First-principles data

[r2SCAN+U] orthorhombic CuFeO₂ (cuprous ferrite) (Pca2₁): net magnetization after relaxing the spin orientations = 0.00 T, net moment per magnetic atom from an unconstrained noncollinear calculation = 0.00 Bohr magnetons